Calculated properties

formula  space group  method  result
grattarolaite (Fe₃O₃(PO₄))  R3m  r2SCAN+U  mean spins with what they induce (Fe) 5 μB
LiAg3Mn2O6  C2/m  r2SCAN+U  mean spins with what they induce (Mn) 3 μB
Mn(NH₃)₂I₂  C2/m  r2SCAN+U+rVV10  mean spins with what they induce (Mn) 5 μB
Sr3Co4Sn4  I-43m  r2SCAN  mean spins with what they induce (Co) 1.52 μB